MnCO3 (#13) / r2SCAN+U / cell volume (Z = 2): 107.2 Å³
MgSc2Se4 (#111) / HSE06 hybrid DFT / unit-cell volume: 206.4 Å³ / number of atoms in the cell: 7
Ti2MoRu (#225) / DFT (PBEsol) / unit cell volume: 234.1 Å³ / number of atoms in the cell: 16
Mg3MnTe4 (#115) / r2SCAN meta-GGA / unit cell volume (8 atoms): 265.7 Å³
CdZn2Se3 (#9) / r2SCAN+rVV10 / volume of the conventional unit cell (24 atoms): 582.5 Å³ / volume per atom: 24.27 Å³
Ni2Ge (#194) / DFT (PBE) / cell volume V (Z = 2): 71.54 Å³ / volume per atom: 11.92 Å³
CuAs2O4 (#135) / r2SCAN+D4 / unit cell volume: 407.1 Å³ / number of formula units Z: 4
VCo (Cmmm) / DFT-LDA / volume of the unit cell (Z = 2): 43.71 Å³
B1 AlAs / r2SCAN meta-GGA / volume of the unit cell: 145.4 Å³ / number of formula units Z: 4
Sc2O (#141) / r2SCAN meta-GGA / conventional cell volume: 186.1 Å³ / number of atoms in the cell: 12
AuBrCl2 (C2/m) / rev-vdW-DF2 / unit cell volume (16 atoms): 459.5 Å³ / volume per atom: 28.72 Å³
rhombohedral V2O3 / DFT (PBEsol) (remark: doubtful) / cell volume (hexagonal axes): 282.0 Å³ / number of atoms in the cell: 30
BiScO3 (#156) / LAK / volume of the conventional unit cell (Z = 1): 68.81 Å³ / volume per atom: 13.76 Å³
TiSi4C5 (#160) / DFT (PBEsol) / cell volume V (hexagonal axes, Z = 3): 325.0 Å³
LiN3 (#12) / HSE06+D3 / cell volume: 84.16 Å³ / number of formula units Z: 2
Ti8Ru13Ge7 (#2) / r2SCAN meta-GGA / cell volume (56 atoms): 778.4 Å³